According to DFT (r2SCAN), GdPt2In in P63/mmc has a N(E_F) including spin-orbit coupling of 0.49 per eV per atom.

At the DFT (r2SCAN) level, ScZr2Bi in Cmcm shows a N(E_F) including spin-orbit coupling of 0.92 per eV per atom.

According to DFT (r2SCAN), CoNi14Pt in Amm2 has a N(E_F) including spin-orbit coupling of 1.13 per eV per atom and a cohesive energy including spin-orbit coupling of 4.60 eV/atom.

At the DFT (r2SCAN) level, Ca3AgSn2 in Pnma shows a N(E_F) including spin-orbit coupling of 0.41 per eV per atom.